DFT results

CsCl-type CoSi in Pm-3m was studied in PET-OMat-S (machine-learned potential), where its unit cell volume (2 atoms) equals 21.60 Å³ and its volume per atom equals 10.80 Å³. tetragonal Ni2NpSi2 in I4/mmm was studied in r2SCAN meta-GGA (remark: doubtful: the cell isn't fully relaxed), where its cell volume (10 atoms) equals 149.0 Å³. tetragonal HfNiTe in P4/nmm was studied in r2SCAN+rVV10, where its unit cell volume (Z = 2) equals 124.6 Å³. Hf2PtSe3Te3 in Cm was studied in rev-vdW-DF2, where its cell volume (Z = 2) equals 472.9 Å³ and its volume per atom equals 26.27 Å³. Within r2SCAN meta-GGA, RaSr4 in I4/m is found to have a volume of the conventional unit cell of 598.6 Å³, a number of formula units Z of 2 and a volume per atom of 59.86 Å³. Within MACE-MPA-0 (machine-learned potential), rhombohedral NbNaO3 in R3m is found to have a volume of the conventional unit cell (hexagonal axes, Z = 3) of 196.8 Å³. tetragonal Cd6ZnBa in P4/mmm was studied in GGA-PBEsol, where its unit-cell volume (Z = 1) equals 197.3 Å³ and its volume per atom equals 24.67 Å³. Within r2SCAN meta-GGA, tetragonal CoScC2 in P4/nmm is found to have a cell volume V (8 atoms) of 80.00 Å³.